DFT results

Within VASP (PBEsol), Cd-doped InP (1.2×10¹⁵ cm⁻³) under +0.52% strain (remark: the next with an even envelope) is found to have a splitting ΔE to the next level of 21.4 meV. strained Si:Al (N_Al = 1×10¹⁴ cm⁻³, ε = +0.33%) was studied in VASP (PBEsol) (remark: the next with an even envelope), where its splitting ΔE to the next level equals 22.2 meV.